Computed values

| Crystal | Symmetry | Functional | Result |
|---|---|---|---|
| SnGe7Te8 | R3m | r²SCAN+rVV10 | min. optical phonon freq. 51 cm-1; highest Γ-point phonon frequency including LO–TO splitting 181 cm-1 |
| CsSn2I5 | C2/m | r²SCAN+rVV10 | min. optical phonon freq. 21 cm-1; highest Γ-point phonon frequency including LO–TO splitting 151 cm-1; frequency ω for in-phase motion of cesium and its periodic copies 29 cm-1 |